| crystal | symmetry | functional | result |
|---|---|---|---|
| barium strontium titanium oxide (BaSr3Ti4O12) | P4/mmm | DFT (r2SCAN) | electrons per atom (filled shells, Ba 5p) 5.9; band centre from the valence band top (filled shells, Ba 5p) -10.13 eV; electrons per atom (filled shells, Ti 3d) 2.0; band centre from the valence band top (filled shells, Ti 3d) -3.30 eV; electrons per atom (filled shells, O 2p) 5.1; band centre from the valence band top (filled shells, O 2p) -2.23 eV |
| NiPd2Cu6 | C2/m | DFT (r2SCAN) | electrons per atom (filled shells, Ni 3d) 8.9; band centre from the Fermi level (filled shells, Ni 3d) -1.52 eV; electrons per atom (filled shells, Pd 4d) 9.5; band centre from the Fermi level (filled shells, Pd 4d) -3.15 eV; electrons per atom (filled shells, Cu 3d) 9.8; band centre from the Fermi level (filled shells, Cu 3d) -2.72 eV |
| K5O2I | Cmcm | r²SCAN+rVV10 | electrons per atom (filled shells, K 3p) 6.0; band centre from the valence band top (filled shells, K 3p) -13.69 eV; electrons per atom (filled shells, O 2p) 5.4; band centre from the valence band top (filled shells, O 2p) -0.29 eV; electrons per atom (filled shells, I 5p) 5.6; band centre from the valence band top (filled shells, I 5p) -3.63 eV |
| magnesium chromium nitride (Mg3CrN4) | Pmn21 | DFT (r2SCAN) | electrons per atom (filled shells, Cr 3d) 4.2; band centre from the valence band top (filled shells, Cr 3d) -3.40 eV; electrons per atom (filled shells, N 2p) 4.5; band centre from the valence band top (filled shells, N 2p) -2.14 eV |